compound; space group; system; theory; remark; result; expt.
AgSiF6; P-1; -; r²SCAN; -; "lattice vibrational entropy at 50 K 17.6 J/(mol K); lattice vibrational entropy at 100 K 52.0 J/(mol K); lattice vibrational entropy at 200 K 117.6 J/(mol K); lattice vibrational entropy at 298 K 172.8 J/(mol K); lattice vibrational entropy at 600 K 292.8 J/(mol K); lattice vibrational entropy at 1000 K 390.4 J/(mol K)"; -
CoNiCu2; I-4m2; -; PBEsol+DMFT; -; electronic heat capacity coefficient 72.80 mJ/(mol K²); -
Sc2Co17; R-3m; -; r²SCAN; -; "formation energy relative to the convex hull 14 meV atom⁻¹; cohesion energy 4.73 eV atom⁻¹; Fermi-level density of states 0.84 per eV per atom; unrenormalised electronic heat capacity coefficient 37.6 mJ/(mol K²); mass per unit volume 7.91 g/cm³"; -
VO(SeO3); P21/c; -; harmonic phonons (r2SCAN+U, with PBEsol+U's Born charges); -; "first phononic bandgap edge ratio f_upper/f_lower from r2SCAN+U (1 when there is no gap) 1.05; E_ZPE (r²SCAN+U) 73.5 meV atom⁻¹; S_vib (298 K, r2SCAN+U) 113.4 J/(mol K); r2SCAN+U harmonic constant-volume heat capacity at 298 K 109.2 J/(mol K)"; -
NiRe2O8; C2/m; -; r2SCAN+U+rVV10; -; "isochoric molar heat capacity at 50 K 51 J/(mol K); isochoric molar heat capacity at 100 K 104 J/(mol K); isochoric molar heat capacity at 200 K 167 J/(mol K); isochoric molar heat capacity at 298 K 199 J/(mol K); isochoric molar heat capacity at 600 K 245 J/(mol K); isochoric molar heat capacity at 1000 K 262 J/(mol K)"; -
amorphous Ge40Te37Se23; -; -; r2SCAN+rVV10; a learned potential made the glass; "vibrational entropy at 300 K 5.29 k_B per atom; phonon zero-point energy 23.0 meV atom⁻¹"; -
Ba2AuP; Fm-3m; -; PET-OMAD-S (machine-learned potential); -; "lowest optical-branch frequency at the BZ center (negative for an imaginary mode) 63.06 cm⁻¹; mean linear expansion coefficient α at 300 K 19.22 ppm/°C; thermodynamic Grüneisen parameter γth at 300 K 1.730; heat capacity at constant pressure (300 K) 100.84 J/(mol K); absolute entropy at 298.15 K 199.76 J/(mol K)"; -
HfNiPdSn; F-43m; -; PBEsol+DMFT; -; electronic heat capacity coefficient 4.696 mJ/(mol K²); -
Gd8CrTe13Cl; Cmc21; -; r2SCAN+rVV10; -; "formation energy relative to the convex hull 0.0 meV atom⁻¹; cohesion energy 4.72 eV atom⁻¹; Fermi-level density of states 0.03 per eV per atom; unrenormalised electronic heat capacity coefficient 1.6 mJ/(mol K²); mass per unit volume 7.51 g/cm³; formation energy with SOC -1.585 eV atom⁻¹"; -
TiNi6Pd; P4/mmm; -; r²SCAN; -; "formation energy relative to the convex hull 100 meV atom⁻¹; cohesion energy 4.75 eV atom⁻¹; Fermi-level density of states 1.08 per eV per atom; unrenormalised electronic heat capacity coefficient 20.40 mJ/(mol K²); mass per unit volume 9.09 g/cm³"; -
MnAg4Au5; P4/mmm; -; r²SCAN; -; "formation energy relative to the convex hull 37 meV atom⁻¹; cohesion energy 3.29 eV atom⁻¹; Fermi-level density of states 0.28 per eV per atom; unrenormalised electronic heat capacity coefficient 6.6 mJ/(mol K²); mass per unit volume 14.07 g/cm³; formation energy with SOC -0.103 eV atom⁻¹"; -
InSCl; P21/c; -; r2SCAN+rVV10, quasi-harmonic to first order, at constant pressure, with the electrons' part, if any; -; r2SCAN isobaric heat capacity at 300 K 70.5 J/(mol K); -
Co5Ge; Cmmm; -; r²SCAN; -; "lattice vibrational entropy at 50 K 9.6 J/(mol K); lattice vibrational entropy at 100 K 46.8 J/(mol K); lattice vibrational entropy at 200 K 121.2 J/(mol K); lattice vibrational entropy at 298 K 174.0 J/(mol K); lattice vibrational entropy at 600 K 274.8 J/(mol K); lattice vibrational entropy at 1000 K 350.4 J/(mol K)"; -
SrMgGa3; Cmcm; -; r²SCAN; -; "formation energy relative to the convex hull 56 meV atom⁻¹; cohesion energy 2.81 eV atom⁻¹; Fermi-level density of states 0.35 per eV per atom; unrenormalised electronic heat capacity coefficient 4.10 mJ/(mol K²); mass per unit volume 4.56 g/cm³"; -
HfV2O6; C2/m; -; r2SCAN+U; -; "lattice vibrational entropy at 50 K 11.7 J/(mol K); lattice vibrational entropy at 100 K 41.4 J/(mol K); lattice vibrational entropy at 200 K 108.0 J/(mol K); lattice vibrational entropy at 298 K 166.5 J/(mol K); lattice vibrational entropy at 600 K 297.9 J/(mol K); lattice vibrational entropy at 1000 K 405.9 J/(mol K)"; -
B20 MnSi; P213; at 10 gigapascals; PBEsol+DMFT; -; electronic heat capacity coefficient 9.128 mJ/(mol K²); MnSi (P213) at ambient pressure: Sommerfeld coefficient 38 mJ/(mol K²) (early sample of moderate quality, heat capacity)
La3Rh2Au2Ge4; Immm; -; r²SCAN; -; "formation energy relative to the convex hull 16 meV atom⁻¹; cohesion energy 5.05 eV atom⁻¹; Fermi-level density of states 0.55 per eV per atom; unrenormalised electronic heat capacity coefficient 14.2 mJ/(mol K²); mass per unit volume 9.21 g/cm³; formation energy with SOC -0.971 eV atom⁻¹"; -
Hf2RhAl3; R-3m; -; r²SCAN; -; "formation energy relative to the convex hull 0.0 meV atom⁻¹; cohesion energy 5.57 eV atom⁻¹; Fermi-level density of states 0.63 per eV per atom; unrenormalised electronic heat capacity coefficient 8.88 mJ/(mol K²); mass per unit volume 8.99 g/cm³; formation energy with SOC -0.745 eV atom⁻¹"; -
Ni4N; Pm-3m; biaxial ε∥ = +2.4%, (001) plane; PBEsol+DMFT; -; electronic heat capacity coefficient 28.945 mJ/(mol K²); -
MgHgCd2S4; I-42m; -; r2SCAN+rVV10; -; "isochoric molar heat capacity at 50 K 65.6 J/(mol K); isochoric molar heat capacity at 100 K 114.4 J/(mol K); isochoric molar heat capacity at 200 K 165.6 J/(mol K); isochoric molar heat capacity at 298 K 182.4 J/(mol K); isochoric molar heat capacity at 600 K 195.2 J/(mol K); isochoric molar heat capacity at 1000 K 197.6 J/(mol K)"; -
Y3ZnSn3; C2/m; -; r²SCAN; -; "formation energy relative to the convex hull 44 meV atom⁻¹; cohesion energy 4.11 eV atom⁻¹; Fermi-level density of states 0.47 per eV per atom; unrenormalised electronic heat capacity coefficient 7.77 mJ/(mol K²); mass per unit volume 6.42 g/cm³; formation energy with SOC -0.739 eV atom⁻¹"; -
ordered Sn0.5Ge0.5Se2; P-42c; -; r2SCAN+rVV10; -; "isochoric molar heat capacity at 50 K 30.9 J/(mol K); isochoric molar heat capacity at 100 K 51.3 J/(mol K); isochoric molar heat capacity at 200 K 66.6 J/(mol K); isochoric molar heat capacity at 298 K 70.8 J/(mol K); isochoric molar heat capacity at 600 K 73.8 J/(mol K); isochoric molar heat capacity at 1000 K 74.4 J/(mol K)"; -
CaIr3Si7; R-3c; -; r²SCAN; -; "formation energy relative to the convex hull 0.0 meV atom⁻¹; cohesion energy 5.77 eV atom⁻¹; Fermi-level density of states 0.24 per eV per atom; unrenormalised electronic heat capacity coefficient 6.3 mJ/(mol K²); mass per unit volume 8.10 g/cm³; formation energy with SOC -0.659 eV atom⁻¹"; -
TaW2B4; Immm; -; a learned potential, harmonic, at constant volume, without any electrons' part, on a structure that the potential relaxed and DFT didn't; -; harmonic phonon heat capacity at 298 K calculated with a machine-learned potential 123.9 J/(mol K); -